Q: What does r²SCAN+D4 with independent particles and HSE06's gap give for WSBr4 in I4 (gap: HSE06, wavelength: 589, thickness: 500)?
A: The electronic permittivity by independent particles is 5.34.